Computed values

K4Np3PuS8 (space group R-3m) was studied in r²SCAN+rVV10, where its electrons per atom (filled shells, K 3p) equals 6.0, its band centre from the valence band top (filled shells, K 3p) equals -14.63 eV, its electrons per atom (filled shells, Np 6d) equals 1.9, its electrons per atom (filled shells, Np 5f) equals 4.2, its band centre from the valence band top (filled shells, Np 5f) equals -0.74 eV and its electrons per atom (filled shells, Pu 6d) equals 2.0.

Within DFT-r2SCAN, the (100) surface of Zr2Ti2N3 (space group C2/m, #12) (terminated by half a layer of N, with Zr beneath) is found to have a work function of 4.83 eV.

HfTiNbN3 (space group I4mm, #107) was studied in DFT-PBEsol, where its lowest optical phonon at the zone centre (negative if imaginary) equals 132.0 cm⁻¹.

Within r²SCAN+rVV10 shifted to the HSE06 gap, Sr7Br2Cl12 (space group P-6, #174) is found to have a refractive index at long wavelengths of 1.79, an electronic permittivity of 3.20, a refractive index at 589 nm of 1.82, a birefringence at long wavelengths of 0.008, a birefringence at 589 nm of 0.008 and a Abbe number of 42.

Within r²SCAN+rVV10 shifted to the HSE06 gap, K2Cu(C2O4)2·4H2O (space group P21/c, #14) is found to have a refractive index at 589 nm (perpendicular to the bc plane) of 1.49, a refractive index at 589 nm (along b) of 1.54 and a refractive index at 589 nm (along c) of 1.71.

Within DFT-r2SCAN, TiVFe (space group Amm2, #38) is found to have a magnetic moment of 0.00 μB/atom.

Within DFT (LDA), La3YLu2Se3S3 (space group Cm) is found to have a calculated band gap of 0.00 eV.

Within r²SCAN+rVV10, SnReO4Cl (space group Pmn21, #31) is found to have an electrons per atom (filled shells, O 2p) of 4.7, a band centre from the valence band top (filled shells, O 2p) of -3.50 eV, an electrons per atom (filled shells, Cl 3p) of 5.5 and a band centre from the valence band top (filled shells, Cl 3p) of -1.76 eV.

Within r²SCAN with HSE06 band edges, Dy substituting for K (Dy_K) in β-KBH4 is found to have a unpaired electrons outside 4f shells (charge +2) of 0.00, a unpaired electrons outside 4f shells (charge +1) of 1 and a unpaired electrons outside 4f shells (charge 0) of 2.

ordered ZnSe0.5S0.5 (space group P3m1, #156) was studied in DFT-r2SCAN (remark: signs depend on the cell's orientation), where its second-harmonic coefficient (d33) equals -17.2 pm/V, its second-harmonic coefficient (d31) equals 6.11 pm/V and its second-harmonic coefficient (d22) equals -1.50 pm/V.

scheelite-type HfGeO4 was studied in DFT-HSE06, where its calculated band gap equals 6.24 eV.

Ag5Zn2F12 (space group C2/m, #12) was studied in DFT-r2SCAN, where its electrons per atom (filled shells, Ag 4d) equals 9.6, its band centre from the valence band top (filled shells, Ag 4d) equals -1.77 eV, its electrons per atom (filled shells, Zn 3d) equals 10, its band centre from the valence band top (filled shells, Zn 3d) equals -3.94 eV, its electrons per atom (filled shells, F 2p) equals 5.7 and its band centre from the valence band top (filled shells, F 2p) equals -3.73 eV.

HfNI (space group R-3m) was studied in r²SCAN and r²SCAN+rVV10, where its static dielectric constant equals 11.0.

SrNbO3 (space group I4/mcm) was studied in DFT (LDA), where its density of states within about 0.4 eV of the Fermi level equals 0.259 states/eV per atom.

CB electrons in Ag2InBS4 (space group I-4, #82) was studied in HSE06 + spin-orbit coupling, where its highest power factor over relaxation time (300 K) equals 1.9 ×10¹⁰ W/(m K² s), its highest power factor over relaxation time (600 K) equals 5.0 ×10¹⁰ W/(m K² s) and its highest power factor over relaxation time (900 K) equals 8.8 ×10¹⁰ W/(m K² s).

MoP2 (111)/AgGaS2 (101) was studied in r²SCAN+rVV10 (remark: this method failed a lab check: work of separation), where its work of separation equals 1.16 J/m².

Within DFT-r2SCAN, Zr2Co3Ni (space group R-3m) (+1.5% biaxial strain in the (10-10) plane) is found to have a lattice constant c of 11.98 Å, a density of 8.460 g/cm³, a mean distance to the nearest neighbour of 2.553 Å, a shortest distance from Zr to its first shell of neighbours of 2.813 Å, a longest distance from Zr to its first shell of neighbours of 3.003 Å and a strain normal to the (10-10) plane of -1.187 %.

Within DFT-HSE06, Au3Cu3Sn2 (space group Pmmm) is found to have a calculated band gap of 0.00 eV.

Within DFT-r2SCAN, La3ZnGe2 (space group Pnma, #62) is found to have a formation energy of -0.79 eV/atom.

Within PET-OMAD-S+D3(BJ) (machine-learned potential), ordered BeHg2Te0.5Se2.5 (space group Cm, #8) is found to have a volume of 24.0 Å³/atom.

La2Ni5Ga4 (space group Fmmm) was studied in DFT-r2SCAN, where its resistivity times mean free path along worst axis equals 21.0 ×10⁻¹⁶ Ω m² and its spin polarisation of current equals 8 %.

Within r²SCAN+rVV10, Sc2BiSb (space group P63/mmc, #194) is found to have an electrons per atom (filled shells, Sb 5s) of 1.6, a band centre from the Fermi level (filled shells, Sb 5s) of -9.54 eV, an electrons per atom (filled shells, Sb 5p) of 4.1 and a band centre from the Fermi level (filled shells, Sb 5p) of -2.69 eV.

BaSeF (space group C2/m, #12) (calculated at 300 K) was studied in r²SCAN+rVV10, where its lattice thermal conductivity within one 100 nm grain (a) equals 2.1 W/(m K), its lattice thermal conductivity within one 100 nm grain (b) equals 2.5 W/(m K) and its lattice thermal conductivity within one 100 nm grain (c) equals 1.6 W/(m K).

Holes in Li6Si2O7 (space group P-421m) was studied in HSE06 + spin-orbit coupling (remark: The holes are so heavy that they may hop rather than move in bands, which the calculation assumes), where its Seebeck coefficient at 900 K (doping 1e+18 per cm³) equals 883 μV/K, its Seebeck coefficient at 900 K (doping 1e+19 per cm³) equals 684 μV/K, its Seebeck coefficient at 900 K (doping 1e+20 per cm³) equals 486 μV/K and its Seebeck coefficient at 900 K (doping 1e+21 per cm³) equals 288 μV/K.

The Ti–Mg complex (Ti_Si–Mg_Si) in β-Si3N4 was studied in PBE0 (remark: some electrons of Mg_Si–Ti_Si(-3) may be the host's own), where its binding energy (positive if they attract) (Mg_Si(-2) + Ti_Si(-1) → Mg_Si–Ti_Si(-3)) equals -1.20 eV.

Within DFT-r2SCAN, Mg2Al3CrS8 (space group R-3m, #166) is found to have a bulk modulus of 88 GPa.

Mg30MnFeO32 (space group P4/mmm, #123) was studied in r²SCAN+U, where its electron effective mass equals 13.00 m_e.

Within DFT-r2SCAN, MgTi3Pd12 (space group P4/mmm) is found to have a field gradient Vzz (Mg) of 0.27 ×10²¹ V/m², a field gradient's asymmetry (Mg) of 0.00, a quadrupole coupling size (Mg) of 1.31 MHz and a highest NQR line (Mg) of 0.392 MHz.

C13H21NO2 (space group P-1, #2) was studied in r²SCAN+rVV10, where its electron mass (along a) equals 1.3 m_e, its electron mass (at 8° from the normal to the ab plane) equals 27 m_e and its electron mass (at 16° from the normal to the ac plane) equals 37 m_e.

Mo3Mn3B8 (space group Pmm2) was studied in DFT-r2SCAN, where its calculated band gap equals 0.00 eV.

Within DFT-HSE06, SrAs (space group Pbca, #61) is found to have a calculated band gap of 1.18 eV.

Within r²SCAN with HSE06 band edges, a Cu-on-Ga antisite (Cu_Ga) in ordered CuGa0.5Al0.5O2 (space group P-3m1, #164) (at the allowed chemical potentials that minimize its formation energy) is found to have a formation energy with Fermi level at valence band top (charge -1) of 1.77 eV and a formation energy with Fermi level at valence band top (charge -2) of 4.66 eV.